Calculated properties

melt-quenched amorphous Si0.87Al0.13O1.36N0.384
functional: r²SCAN+rVV10
remark: a learned potential made the glass; this method failed its lab check; its conductivities tend to be low
thermal conductivity at 300 K from Allen-Feldman theory: 0.997 W/(m K)
thermal diffusivity a (T = 300 K): 0.543 mm²/s